Crystal & Space group & Method & Volume of the conventional unit cell [Å³] & Number of formula units Z & Volume per atom [Å³] \\
\hline
Ba2Ag8ZnHg & P-6m2 & GGA-PBEsol & 263.0 & 1 & 21.91 \\